Simulation summary

At the HSE06 level, orthorhombic B4CaO7(100) surface in Pmn21 (terminated by half a layer of CaO over B, from the bulk band edges) shows a conduction band minimum below the vacuum level of -2.16 eV. At the GGA-PBEsol level, TiV3Ru4 in P4/mmm shows a compression modulus of 265 GPa. According to HSE06, trigonal Al2K2O7Sb2 in P-3m1 has a theoretical E_gap of 4.52 eV. At the r2SCAN+U+rVV10 level, monoclinic Cl5CoPbRb in C2/c shows an absolute value of the spin moment μ_S at the Co site (SOC included) of 2.59 μB. According to SCAN+rVV10, triclinic CuF6Sn in P-1 has a magnetic moment of 0.12 Bohr magnetons per atom. According to r²SCAN, MgZr4Cu in P4/mmm has a C11 of 149 GPa, a C12 of 34.2 GPa, a C13 of 66.5 GPa, a C33 of 102 GPa, a C44 of 59.1 GPa and a C66 of 18.1 GPa. According to r2SCAN+U, triclinic Ba10F2MgMn6O24 in P1 has an electric field gradient V_zz at Mg of -2.98 ×10²¹ V/m², a (V_xx − V_yy)/V_zz at the Mg site of 0.57, an abs(C_Q) for Mg of 14.3 MHz and a max. NQR freq. (Mg) of 4.07 MHz. According to r²SCAN, Nb3NiAl2N in Fd-3m has a real part of the dielectric function at 633 nm of 0.34 and an imaginary dielectric function ε_2(633 nm) of 21. According to r²SCAN, orthorhombic Cu5GaSe6 in Fmm2 has a centroid of the occupied Se 4p PDOS (E_F = 0) of -3.25 eV. At the vdW-DF2 level, orthorhombic Hg3SeTe2 in Imm2 (remark: doubtful: it includes the strain energy of another functional's geometry) shows a formation enthalpy of 0.11 eV atom⁻¹. At the r2SCAN+U level, triclinic Mn3NbO16P4(101) surface in P1 (terminated by O over O and O, from the bulk band edges) shows a conduction band minimum below the vacuum level of 6.41 eV. According to GGA-PBEsol, Co5Cu3 in R-3m has a magnetic moment of 1.00 Bohr magnetons per atom. At the r2SCAN with spin–orbit coupling level, Cd4SeS3 in Pmn21 shows a Seebeck tensor component S_aa at 900 K without doping of -624 μV/K, a b-axis Seebeck coefficient α_b (undoped, T = 900 K) of -635 μV/K and a thermopower S (undoped, c direction, 900 K) of -665 μV/K. At the r²SCAN level, monoclinic Ag2Ba7Sr2 in Cm shows a theoretical E_gap of 0.00 eV. According to r²SCAN, α-Ca3N2 has an ion-clamped dielectric constant of 5.37, an ionic dielectric constant of 6.95, an index of refraction of 2.32, an optical birefringence of 0.000, a sub-gap reflectivity R of 0.158 and an optical polarizability of 13.1 Å³ per formula unit. At the r²SCAN level, antimony dissolved at low concentration in tetragonal Sn2YZn in P4/nmm (remark: it replaces Sn) shows an enthalpy of solution at saturation of 0.37 eV and a solute-induced volume change of 1.0 Å³ per solute atom. According to HSE06+D3(BJ), rhombohedral NbTe8V3 in R-3m has a DOS within ~0.4 eV of E_F of 0.300 states/eV per atom, a spin polarization near E_F of 19.11 % and a maximum local spin moment of 1.875 μB. According to r2SCAN+rVV10, triclinic C18H20O2 in P-1 has a mean atoms-in-molecules (AIM) basin volume for C of 9.5 Å3, a mean atoms-in-molecules (AIM) basin volume for H of 6.1 Å3 and a mean atoms-in-molecules (AIM) basin volume for O of 16.9 Å3. At the r²SCAN level, orthorhombic NbO5P in Pna21 (temperature: 300 K) shows a phonon thermal conductivity in the a direction inside one 100 nm grain of 1.5 W m⁻¹ K⁻¹, a grain-interior phonon thermal conductivity parallel to b at 100 nm grain size of 1.5 W m⁻¹ K⁻¹ and a grain-interior phonon thermal conductivity parallel to c at 100 nm grain size of 2.3 W m⁻¹ K⁻¹. According to r²SCAN, La2Ir3CuSn4 in P-4m2 has an interband contribution to ε_2 at 0.5 eV of 73, an interband contribution to ε_2 at 0.75 eV of 56, an interband contribution to ε_2 at 1 eV of 34, an interband contribution to ε_2 at 1.25 eV of 26, an interband contribution to ε_2 at 1.5 eV of 15 and an interband contribution to ε_2 at 2 eV of 13. At the r²SCAN level, monoclinic CSrTi in P21/m shows a magnetic moment of 0.04 Bohr magnetons per atom. At the GGA-PBEsol level, tetragonal IrMnPt6 in I4/mmm shows a formation enthalpy of -0.14 eV atom⁻¹. According to GGA-PBEsol, tetragonal Hf2N3Zr2 in I4/mmm (remark: without LO-TO splitting) has a maximum zone-center phonon frequency (no LO-TO splitting) of 570 cm^-1. According to r2SCAN+D3(BJ), monoclinic C2F4GaLu3 in Cm has an electron effective mass m* of 1.01 m_0.